First-principles data

At the LDA level, gallium tin antimonide (GaSnSb) (P$\bar{3}$m1) (-1.5% [1$\bar{1}$00] uniaxial strain) shows an average DOS within approximately ±0.2 eV of the Fermi level of 0.027 states/eV per atom, a strain energy of 1.579 meV atom⁻¹ and a tension-positive uniaxial stress of -1.117 GPa.

At the HSE06 with r2SCAN's spin-orbit shift level, WSi2N4 on PtSeS shows a calculated band gap E$_g$ of the bottom layer of 2.11 eV and a calculated band gap E$_g$ of the top layer of 2.73 eV.

According to r2SCAN+rVV10, C$_{16}$H$_{16}$N$_2$O$_3$S (P$\bar{1}$) has an electron density-of-states effective mass of 10 m_0, a CB effective density of states at 300 K of 8.1e+20 cm⁻³, a CB1–CB2 separation of 0.06 eV, a hole effective mass m$_h$* of 15 m_0, a hole density-of-states effective mass of 9.3 m_0 and an effective density of states in the valence band at 300 K of 7.1e+20 cm⁻³.

At the r2SCAN+U shifted to the HSE06 gap level, ZrCrSbO$_6$ (P4$_2$nm) shows a long-wavelength index of refraction of 2.04, a high-frequency dielectric constant of 4.17, a real part of the complex refractive index at 589 nm of 2.08, a zero-frequency electronic birefringence Δn(0) of 0.127, a birefringence value (Δn) at λ = 589 nm of 0.134 and an Abbe coefficient of 35.

According to r2SCAN+rVV10 shifted to the HSE06 gap, ZnAs$_2$F$_{12}$ (P$\bar{1}$) has an absorption threshold for vertical transitions at α = 1 μm⁻¹ of 7.31 eV, a calculated absorption threshold measured from the band-gap energy of 0.27 eV, an absorption threshold for vertical transitions at α = 10 μm⁻¹ of 7.91 eV, an α$_{dir}$(589 nm) of 0.00 per μm and an ideal solar conversion efficiency of a 0.5 micron thick PV cell without phonon-assisted absorption of 0.0 %.

According to r2SCAN+rVV10, orthorhombic HCl has an upper bound on the polarization switching barrier of 67.7 meV atom⁻¹, a potential-well depth of the polar phase (upper limit) of 67.7 meV atom⁻¹, an upper limit on the intrinsic ferroelectric switching field E$_{sw}$ of 23.1 MV/cm and an energy of the nonpolar reference structure relative to the polar phase of 67.7 meV atom⁻¹.

At the HSE06 level, LuPt3Ge (P4mm) shows an E$_f$ of -1.05 eV atom⁻¹.

At the r2SCAN level, Mg5Cu6Al (Immm) shows an interband ε$_2$ at 3 eV of 5.6 and an interband ε$_2$ at 5 eV of 3.6.

At the HSE06 level, NaBa4Re3O12 (Im-3m) shows a calculated E$_{gap}$ with SO coupling of 1.50 eV.

According to r2SCAN, manganese iridium sulfide (MnIrS$_3$) (R$\bar{3}$) has a closest Ir–S contact distance of 2.36 angstrom and a closest Mn–S contact distance of 2.43 angstrom.

At the r2SCAN level, NaCo3O6 (Cmcm) (remark: the magnetic order is undecided) shows a largest local moment of 0.90 μ_B, a spontaneous magnetization of 0.00 T, a Fermi-level spin polarization magnitude of 0.00 % and a FM stabilisation energy against the most favourable competing order of -15 meV per magnetic atom.

According to r2SCAN, Cd$_3$SiO$_5$ (P4/nmm) has a m$_n$* parallel to the (001) plane of 0.29 m_0 and a m$_e$*[001] of 0.27 m_0.

At the r2SCAN+rVV10 level, C$_{14}$H$_{10}$O$_{10}$ (P$\bar{1}$) shows an E$_f$ of -0.62 eV atom⁻¹.

According to r2SCAN, intermetallic CaZn$_2$In (Fm$\bar{3}$m) has an interband ε$_2$ at 0.5 eV of 18, an interband ε$_2$ at 0.75 eV of 43, an interband ε$_2$ at 1 eV of 32, an interband ε$_2$ at 1.25 eV of 30, an interband ε$_2$ at 1.5 eV of 43 and an interband ε$_2$ at 2 eV of 17.

According to PBEsol+U, cobalt uranium sulfide (CoUS$_3$) (Pnma) (remark: without LO-TO splitting) has a top zone-centre optical mode of 371 cm⁻¹.

At the r2SCAN+rVV10 level, RbAs4O6At (P6/mmm) shows an E(VB) − E(VB−1) of 1.34 eV.

At the r2SCAN+rVV10 level, a vertical bismuth oxyiodide/tin diselenide heterostructure of monolayers shows a binding energy between the layers of 11.67 meV Å⁻², a separation between the two sheets of 3.64 angstrom and an interface dipole of -0.066 eV.

According to HSE06, titanium molybdenum nitride (TiMoN) (P4/nmm) has an average DOS within approximately ±0.2 eV of the Fermi level of 0.381 states/eV per atom, a Voigt–Reuss–Hill shear modulus of 151.1 GPa, an isotropic Young's modulus in the Voigt–Reuss–Hill (VRH) scheme of 383.4 GPa, an elastic stiffness constant C$_{11}$ of 501.7 GPa, an elastic stiffness constant C$_{12}$ of 88.91 GPa and an elastic stiffness constant C$_{13}$ of 200.9 GPa.

According to HSE06, an interstitial hydrogen atom in amorphous Hf–Si–O (16.7 at.% Hf, 16.7 at.% Si and 66.7 at.% O) (site mean, ε$_F$ = ε$_{VBM}$, chemical potential taken from the total energy of the H$_2$ molecule) (remark: this method failed its lab check; a learned potential made the glass) has a formation energy for q = +1 of -3.53 eV and a formation energy for q = -1 of 4.50 eV.

According to r2SCAN, HfTaN (P-3m1) has an E$_f$ of -1.19 eV atom⁻¹.

At the r2SCAN level, the (012) surface plane of cadmium titanium tin oxide (Cd$_2$TiSnO$_6$) (P2$_1$/c) shows a specific surface energy of 1.28 J m⁻².

According to r2SCAN, Ca2LaSn (P4/mmm) has an orbital-resolved DOS at E$_F$ for Ca 3d (eV⁻¹ per Ca atom) of 0.31, an orbital-resolved DOS at E$_F$ for La 5d (eV⁻¹ per La atom) of 1.05, an orbital-resolved DOS at E$_F$ for La 4f (eV⁻¹ per La atom) of 0.079, an orbital-resolved DOS at E$_F$ for Sn 5s (eV⁻¹ per Sn atom) of 0.004 and an orbital-resolved DOS at E$_F$ for Sn 5p (eV⁻¹ per Sn atom) of 0.15.

According to HSE06+D3, TeO$_2$ (C2/c) (under +4.5% shear between [100] and [010]) has a directional harmonic mean hole mass ⟨1/m$_h$*⟩⁻¹ of 1.025 m_0, a strain energy of 1.491 meV atom⁻¹ and a shear stress of 0.689 GPa.

According to r2SCAN shifted to the HSE06 gap, Sc2NiPdSb2 (Pm) has a calculated absorption threshold measured from the band-gap energy of 1.01 eV, an absorption threshold for vertical transitions at α = 10 μm⁻¹ of 1.36 eV, an α$_{dir}$(589 nm) of 34 per μm and an ideal solar conversion efficiency of a 0.5 micron thick PV cell without phonon-assisted absorption of 1.2 %.

At the r2SCAN+U+rVV10 level, cesium thallium manganese iodide (CsTl$_2$MnI$_8$) (P2/m) shows a Fermi-level density of states g(E$_F$) in the presence of SOC of 0.38 per eV per atom.

According to PBEsol, PtAu5Sn6Sb6 (P1) (far pair) (remark: doubtful) has an average DOS within approximately ±0.4 eV of the Fermi level of 0.494 states/eV per atom and a pair interaction energy E$_{int}$ (negative values indicate attraction) of 0.025 eV.

According to r2SCAN, chalcopyrite AlGaN$_2$ (remark: signs depend on the cell's orientation) has a second-order NLO tensor element d$_{14}$ of 2.35 pm/V.

According to r2SCAN+rVV10, a vertical WSSe/MoSSe heterostructure of monolayers has a binding energy between the layers of 17.8 meV Å⁻², a separation between the two sheets of 3.58 angstrom and an interface dipole of -0.0220 eV.

According to r2SCAN, Ta$_{16}$Al$_7$SbO$_{48}$ (Fmmm) has a modulus of rigidity of 122 GPa and an elastic modulus (E) of 310 GPa.

At the r2SCAN level, barium gold germanide (BaAu$_{11}$Ge) (C2/m) shows a CIELAB lightness L* of 83, a colour parameter a* of 2, a CIELAB b* of 11 and a C* (CIELAB color) of 11.

At the HSE06 level, potassium thorium uranium oxide (K$_3$ThU$_2$O$_9$) (P3m1) shows a calculated minimum direct band gap of 2.84 eV.

At the r2SCAN level, calcium platinum antimonide (CaPtSb) (P$\bar{6}$m2) shows a ratio of absorption cross-section to particle volume for a small sphere suspended in water at wavelengths of 400 to 700 nm of 19 μm²/μm³ and a ratio of absorption cross-section to particle volume for a small sphere suspended in water at wavelengths of 700 to 1350 nm of 13 μm²/μm³.